ordered Ba1.5Ca0.5Sn (space group Ibam)
functional: HSE06
calculated direct band gap: 0.45 eV
calculated energy gap including spin-orbit interaction: 0.38 eV
calculated lowest direct bandgap including spin-orbit interaction: 0.38 eV

MgInF5 (space group C2/c)
functional: r2SCAN
electron effective mass at 3° from the c axis: 0.54 mₑ
b-axis electron effective mass: 0.61 mₑ
conduction-band effective mass 3° off the bc-plane normal: 0.63 mₑ

YBi (space group P63/mmc)
functional: r²SCAN+rVV10
shortest Y–Bi bond length: 3.18 Å

CaZn3O4 (space group Cm), Li_Zn defect, site 2a at 0.24 0 0.89, in the growth that favours it most
functional: r²SCAN with HSE06 band edges
ΔEf(q = +1) with the Fermi energy at the VBM: 1.02 eV
ΔEf(q = 0) with the Fermi energy at the VBM: 1.45 eV
ΔEf(q = -1) with the Fermi energy at the VBM: 2.37 eV

Ag2Au (space group Immm)
functional: r2SCAN
bulk modulus K: 119 GPa

Ca2Au3InGe4 (space group P-4m2)
functional: r2SCAN
Drude plasma energy ħΩ_p: 4.20 eV
rms Fermi velocity ⟨v_F²⟩^(1/2): 7.69 ×10⁵ m/s
product of electrical resistivity ρ and carrier mean free path λ: 22.6 ×10⁻¹⁶ Ω m²
smallest principal plasma frequency: 2.89 eV
maximum plasma frequency: 4.72 eV
ρλ along the most favorable axis: 18.6 ×10⁻¹⁶ Ω m²

TaNi4Au (space group F-43m)
functional: r2SCAN
remark: metallic, and in good metals electrons carry most of the heat
B/G: 2.25
longitudinal wave velocity: 5.29 km/s
shear wave velocity: 2.79 km/s
average sound velocity: 3.12 km/s
θ_Debye: 402 K
amorphous limit of the lattice thermal conductivity: 1.1 W m⁻¹ K⁻¹

TiTaPd (space group P4/nmm)
functional: r2SCAN
ε2^inter(0.5 eV): 61
ε2^inter(0.75 eV): 47
ε2^inter(1 eV): 34
ε2^inter(1.25 eV): 29
ε2^inter(1.5 eV): 27
ε2^inter(2 eV): 33

KScGeCl6 (space group P-31c)
functional: r²SCAN+rVV10
formation energy from the elements: -1.9 eV atom⁻¹

ordered Mg0.5Hg0.25Zn0.25S (space group I-42m), free holes
functional: HSE06 with spin–orbit coupling
absolute Seebeck coefficient S(T = 600 K) at doping level N = 1e+18 cm⁻³: 722 uV/K
absolute Seebeck coefficient S(T = 600 K) at doping level N = 1e+19 cm⁻³: 524 uV/K
absolute Seebeck coefficient S(T = 600 K) at doping level N = 1e+20 cm⁻³: 329 uV/K
absolute Seebeck coefficient S(T = 600 K) at doping level N = 1e+21 cm⁻³: 154 uV/K

TiAgGa (space group P63/mmc), +1.5% biaxial strain in the (0001) plane, other dimensions held
functional: SevenNet-0 (machine-learned potential)
strain energy: 6.083 meV atom⁻¹
half-trace of the in-plane stress tensor (compression negative): 3.664 GPa

Cs2UO4 (space group I4/mmm)
functional: r2SCAN
√⟨u²⟩ per Cartesian component for Cs at 298 K: 0.118 Å
√⟨u²⟩ per Cartesian component for U at 298 K: 0.073 Å
√⟨u²⟩ per Cartesian component for O at 298 K: 0.114 Å

SrMg3(CO3)4 (space group R32)
functional: r2SCAN
C 2p orbital occupancy per atom: 1.4
mean energy of the filled carbon 2p states measured from the valence band edge: -6.15 eV
O 2p orbital occupancy per atom: 4.9
mean energy of the filled oxygen 2p states measured from the valence band edge: -3.30 eV

Co3In2 (space group P-3m1)
functional: PET-OMat-S (machine-learned potential)
formation energy from the elements: 0.2 eV atom⁻¹

Zn4B6O12S (space group I-43m)
functional: r2SCAN
energy above the convex hull: 0.0 meV atom⁻¹
E_coh: 5.74 eV atom⁻¹
density ρ: 4.13 g/cm3

Nb6CoRu5 (space group C2/m)
functional: r2SCAN
Drude plasma energy ħΩ_p: 3.51 eV
rms Fermi velocity ⟨v_F²⟩^(1/2): 2.91 ×10⁵ m/s
product of electrical resistivity ρ and carrier mean free path λ: 13.2 ×10⁻¹⁶ Ω m²
smallest principal plasma frequency: 2.92 eV
maximum plasma frequency: 3.89 eV
ρλ along the most favorable axis: 10.9 ×10⁻¹⁶ Ω m²

LiYTi2O6 (space group R3)
functional: HSE06
density ρ: 4.404 g/cm3
mean NN distance: 1.925 Å
a: 5.275 Å
lattice constant c: 13.50 Å
avg. NN distance at the Y site (6 neighbors): 2.288 Å

Sr2PI (space group R-3m)
functional: r2SCAN
net spin moment: 0.0 μB per atom

YNiGe2 (space group Cmcm)
functional: r2SCAN
maximum ρλ over the transport axes: 23.2 ×10⁻¹⁶ Ω m²

CaCoIO6 (space group P312)
functional: r2SCAN
bulk modulus K: 120 GPa

Zr4SiC2P (space group P-6m2)
functional: r2SCAN
volume per atom: 16 Å³/atom

Cr3SnN (space group Pm-3m)
functional: PBEsol
volume per atom: 12 Å³/atom

olivine-type NaLuSiO4
functional: r2SCAN
average on-site force constant of Na: 68 N/m
average on-site force constant of Lu: 263 N/m
average on-site force constant of Si: 731 N/m
average on-site force constant of O: 280 N/m

LaYMgZn (space group P4mm)
functional: r2SCAN
volume-normalised absorption cross-section of a small spherical particle in water over 400–700 nm: 19 μm²/μm³
volume-normalised absorption cross-section of a small spherical particle in water over 700–1350 nm: 5.2 μm²/μm³